Calculated properties

When Pd2PtAg5 in #71 is calculated with DFT (r2SCAN), the calculated VBM–CBM gap is 0.0 eV.
When AgCrSnCl6 in P312 is calculated with hybrid DFT (HSE06), the calculated VBM–CBM gap is 2.1 eV.
When ZrHg2Sb in I-4m2 (-1.6% biaxial strain in the (001) plane) is calculated with hybrid DFT (HSE06), the calculated VBM–CBM gap is 0.0 eV.
When Y3InC in Pm-3m is calculated with DFT (r2SCAN), the calculated VBM–CBM gap is 0.0 eV.